Formula & Symmetry & Theory & Remark & Result \\
\hline
Br5NiTl2 & I4mm & DFT-PBEsol & - & cell volume V (16 atoms) 480.1 Å³ \\
CeClTe & Pnma & r²SCAN+rVV10 & - & unit cell volume 330.4 Å³; number of atoms in the cell 12; volume per atom 27.53 Å³ \\
PrTiO2S & P4/mmm & DFT-PBE & not the ground state & unit cell volume 75.79 Å³; number of atoms in the cell 5; volume per atom 15.16 Å³ \\
BaCuZn2 & R-3m & DFT (LDA) & - & unit cell volume (hexagonal axes) 260.5 Å³; number of formula units Z 3 \\
Na2S4SnZn & I-42m & HSEsol & - & unit cell volume (16 atoms) 389.1 Å³ \\
AlCo2Ni & P4/mmm & r²SCAN+rVV10 & - & unit cell volume (4 atoms) 44.63 Å³; volume per atom 11.16 Å³ \\
HfSe3 & P21/m & optB88-vdW & - & unit-cell volume (8 atoms) 194.8 Å³ \\
gallium fluoride & R-3c & DFT-r2SCAN & - & cell volume V (hexagonal axes) 276.5 Å³; number of atoms in the cell 24 \\
cadmium sulfide & P-6m2 & r²SCAN+D3(BJ) & - & unit cell volume (2 atoms) 40.92 Å³; volume per atom 20.46 Å³ \\
MgO4V2 & Cmcm & DFT-PBE & - & cell volume V 269.5 Å³; number of formula units Z 4 \\
BrClLi2 & P4/mmm & PET-MAD-S 1.6 (machine-learned potential) & - & unit cell volume 74.49 Å³; number of formula units Z 1 \\
Al3CuTi4 & P4/mmm & DFT-r2SCAN & - & unit cell volume 124.2 Å³; number of atoms in the cell 8 \\